Simulation summary

According to r2SCAN+rVV10, monoclinic Pt2GeO6 (space group C2/m) (at 300 K) has a lattice thermal conductivity within one 100 nm grain (a) of 15 W/(m K), a lattice thermal conductivity within one 100 nm grain (b) of 49 W/(m K) and a lattice thermal conductivity within one 100 nm grain (c) of 12 W/(m K).